CuIn3P2Te2 (P-4m2) | r²SCAN | volume 27.9 Å³ per atom
Ca6GeN2Se (Cmmm) | r²SCAN | magnetic moment 0.00 μB per atom
CuInO2 (P3m1), (11-20) surface, 3.5 Å film | GGA-PBE | surface ionization energy 5.05 eV
zinc-blende aluminum phosphide, +2% uniaxial strain along [001], other dimensions held | PET-OMAD-S (machine-learned potential) | energy relative to the unstrained cell 3.129 meV/atom | uniaxial stress, positive in tension 2.414 GPa